formula, symmetry, case, functional, remark, result
C₂₄H₁₈Cu₂I₂N₄O₃, "C2, no. 5", -, r2SCAN+rVV10, -, N–H nearest-neighbor distance 1.01 Å; H–C nearest-neighbor distance 1.08 Å; C–O nearest-neighbor distance 1.23 Å; N–C nearest-neighbor distance 1.34 Å; C–C nearest-neighbor distance 1.38 Å; N–Cu nearest-neighbor distance 2.01 Å
GaAl₂Sb₃, "Cc, no. 9", "Sm_Ga defect, under the most favorable growth conditions for the defect", r2SCAN+rVV10 with HSE06 band edges, -, formation energy ΔEf with the Fermi level at the center of the bandgap 2.59 eV
P21/c MoO2(010) on Pa-3 SrN2O6(111), -, -, r2SCAN+rVV10 with HSE06 band edges, this method failed a lab check: a barrier's change between two metals on one substrate, barrier height ΦBn 1.77 eV; barrier height ΦBp 4.01 eV
VMn₂Zn, "P4/mmm, no. 123", -, PBEsol, doubtful, elastic stiffness c12 121.3 GPa; elastic stiffness c13 118.2 GPa; elastic stiffness c33 257.1 GPa; elastic stiffness c44 99.88 GPa; maximum local spin moment 1.880 μ_B; νH 0.269
zinc iodate, "P2₁, no. 4", -, r2SCAN, -, C11 96.0 GPa; C12 24.2 GPa; C13 38.3 GPa; C22 28.7 GPa; C23 31.8 GPa; C33 94.6 GPa
RbK₃I₄, "P2/c, no. 13", -, r2SCAN+rVV10, -, average Bader volume of Rb 29.9 Å3; average Bader volume of K 23.2 Å3; average Bader volume of I 63.6 Å3
Sc3PtGa2, P4/mmm, -, r2SCAN, -, real relative permittivity (n² − k²) at 633 nm -4.0; ε″(633 nm) 21
Ca2Lu2TaN5, C2, -, r2SCAN, -, G-modulus 112 GPa; Young modulus 266 GPa
aluminum orthoniobate, "I4₁md, no. 109", -, r2SCAN, -, energy separation ΔE to the next valence band 0.68 eV
TiFe₂Pt₈, "C2/m, no. 12", -, r2SCAN, -, mean atomic volume 14.8 Å³ per atom
CaEuAuN, "Cmcm, no. 63", -, r2SCAN, -, formation enthalpy -0.99 eV per atom
MgHf₂O₅, "Cmcm, no. 63", "Cl_O defect, 4c position, (x, y, z) = (0, 0.77, 0.25), growth chemical potentials minimizing the defect's E_form", r2SCAN with HSE06 band edges, further charges may be stable, formation energy ΔEf with the Fermi level at the center of the bandgap -0.11 eV
HfTa₅C₆, "P-3m1, no. 164", -, r2SCAN, -, cell length a 3.174 Å; cell length c 15.55 Å
RuRe₂O₆, "P321, no. 150", -, r2SCAN, -, bulk modulus B 282 GPa
Ir₃Zn₂, "R-3m, no. 166", -, r2SCAN, -, average Bader volume of Ir 16.1 Å3; average Bader volume of Zn 10.7 Å3
C₁₁H₁₀O₂, "P-1, no. 2", -, r2SCAN+rVV10, -, average Bader volume of C 9.5 Å3; average Bader volume of H 6.7 Å3; average Bader volume of O 16.7 Å3
TbCu(SO₄)(OH)₃, "Pnma, no. 62", -, r2SCAN+U, -, unsigned quadrupole coupling constant (QCC) of S 1.25 MHz; highest S NQR frequency 0.623 MHz
Nb2AuAl, P4/mmm, -, r2SCAN, -, Au–Al nearest-neighbor distance 2.76 Å; Nb–Nb nearest-neighbor distance 2.76 Å
Hg₂Nb₂O₇, "Fd-3m, no. 227", -, r2SCAN, -, formation enthalpy -2.00 eV per atom
KIn2UBr8, P2/m, -, HSE06, -, computed electronic band gap 0.34 eV
SrAg₂, "P6/mmm, no. 191", -, r2SCAN, "metallic, and in good metals electrons carry most of the heat", Pugh ratio (K/G) 2.49; longitudinal elastic wave velocity (vl) 3.20 km s⁻¹; transverse wave speed cT 1.64 km s⁻¹; mean acoustic wave velocity 1.84 km s⁻¹; Debye temperature 183 K; minimum lattice thermal conductivity κ_min 0.40 W/(m·K)
"Ti₃AlC₂(0001) (P6₃/mmc)/Cu(110) (Fm-3m) stack, coincidence cell 4", -, -, r2SCAN+rVV10, -, work per unit area to separate the interface into two free surfaces 4.00 J/m^2; minimum interfacial distance 2.49 Å; contact potential Vc 0.312 eV
CsLiNpBr6, P-31c, -, r2SCAN+U, -, formation enthalpy -1.78 eV per atom
LuHf₂NbO₈, "I-4, no. 82", -, r2SCAN+rVV10, -, formation enthalpy -3.63 eV per atom
YPd₂Al, "P6₃/mmc, no. 194", applied [11-20]–[1-100] shear of +3.38%, PET-OMAD-S (machine-learned potential), -, frequency of the lowest Γ-point optical mode (negative values denote imaginary frequencies) 77.20 1/cm
Pt₂Zn₄GaAl, "P-6m2, no. 187", -, r2SCAN, -, unsigned quadrupole coupling constant (QCC) of Al 21.1 MHz; highest Al NQR frequency 6.34 MHz
NbBr₂, "I4/m, no. 87", -, optB86b-vdW, the magnetic order is undecided, largest local moment 0.25 μ_B; net magnetization 0.04 T; abs(P(EF)) 2 %; energy of the lowest non-ferromagnetic order relative to the ferromagnetic state 0.0 meV per magnetic atom
Sr₅Se₄S, "I4/mmm, no. 139", -, r2SCAN+rVV10, -, formation energy relative to the convex hull 7 meV/atom; cohesive energy (E_coh) 4.76 eV per atom; mass density 4.38 g/cm3
BiS₂(10-1) (C2/m) deposited on InP(100) (F-43m), -, -, r2SCAN+rVV10 with HSE06 band edges, -, VBM of the film relative to the substrate 0.0343 eV; CBM of the film relative to the substrate 0.0786 eV
(4 0 -1)-oriented Au₃Sn₂Sb₂ surface, "C2/m, no. 12", terminated by Sn over Au, r2SCAN+rVV10, -, work function φ 4.51 eV
MnFeTe₂, "P-4m2, no. 115", -, BEEF-vdW, -, electronic DOS in a window of about ±0.2 eV centered on the Fermi energy 0.516 states/eV per atom; mean Fermi velocity ⟨vF⟩ 3.512 10⁵ m/s; spin polarisation near the Fermi level 27.21 %; maximum local spin moment 2.427 μ_B
BiAlTeO₆, "P312, no. 149", -, r2SCAN, -, ordinary refractive index 2.092; index of refraction for c-polarized light 2.130